{"compound": "C8H8BrNO2", "space_group": "P21", "method": "rVV10", "remark": "doubtful", "m_h* (harmonic average over directions) [m₀]": 8.919}